DFT results

Formula	Symmetry	Functional	Result
double perovskite barium magnesium tungstate	Fm-3m	DFT (r2SCAN)	volume of the unit cell (40 atoms) 534.2 Å³; volume per atom 13.36 Å³
Bi8S9O3	P1	DFT-PBEsol	unit cell volume 473.7 Å³; number of atoms in the cell 20
Fe3NbTa2	P4/mmm	DFT (r2SCAN)	conventional cell volume (6 atoms) 86.58 Å³; volume per atom 14.43 Å³
MoLaGeN	P4/nmm	TM	volume of the conventional unit cell (8 atoms) 139.6 Å³
Ru3PuB2	P6/mmm	AM05	unit cell volume (Z = 1) 75.62 Å³
RuSi (ruthenium monosilicide)	P4/nmm	r²SCAN+rVV10	unit cell volume 52.24 Å³; number of atoms in the cell 4
GaIn3Sb4	Cm	DFT-PBEsol	volume of the unit cell 528.9 Å³; number of formula units Z 2; volume per atom 33.05 Å³
SbTiNbO6	P-1	DFT (r2SCAN)	volume of the conventional unit cell 221.5 Å³; number of atoms in the cell 18
NaZn2HP2O8	P-1	DFT (r2SCAN)	cell volume V 358.1 Å³; number of atoms in the cell 28
NiCoPt2Ca2P4	C222	DFT (r2SCAN)	unit cell volume (Z = 2) 310.2 Å³; volume per atom 15.51 Å³
AuCuCs2Cl6	I4/mmm	DFT (r2SCAN)	unit cell volume 565.6 Å³; number of formula units Z 2
RbCsTeF6	P3	r²SCAN0	unit-cell volume (Z = 1) 167.2 Å³
Al2TeSSe	Cc	DFT-PBEsol	cell volume (Z = 4) 558.0 Å³; volume per atom 27.90 Å³
In4NPAs2	P-42m	DFT-PBEsol	volume of the unit cell 190.4 Å³; number of atoms in the cell 8
SrLaNS	R3m	r²SCANh	unit cell volume (hexagonal axes, Z = 3) 269.4 Å³
UY2O5	R-3m	DFT (r2SCAN)	cell volume V (hexagonal axes, 24 atoms) 327.4 Å³
HgAg2SiSeTe3	Cm	DFT (r2SCAN)	volume of the conventional unit cell 481.5 Å³; number of atoms in the cell 16
ZrBaN2	P4/nmm	DFT (r2SCAN)	cell volume V 146.2 Å³; number of formula units Z 2
Zn2MgTe3	P31	r²SCAN+rVV10	cell volume 537.8 Å³; number of atoms in the cell 18; volume per atom 29.88 Å³
Sn3Pd2Mg2Sr2Ge	C2	PET-OMat-S (machine-learned potential)	cell volume V 491.0 Å³; number of formula units Z 2; volume per atom 24.55 Å³
ordered Mg3Si0.5Ge1.5	Imma	DFT (r2SCAN)	unit cell volume 779.6 Å³; number of atoms in the cell 40
La2Ag5Al5	Pmmm	DFT (r2SCAN)	cell volume (Z = 1) 240.0 Å³; volume per atom 20.00 Å³
tetragonal barium tungsten oxide	-	r²SCAN+rVV10	unit cell volume 396.2 Å³; number of formula units Z 4; volume per atom 16.51 Å³
rutile nickelous fluoride	P42/mnm	PBE0	cell volume V (Z = 2) 67.32 Å³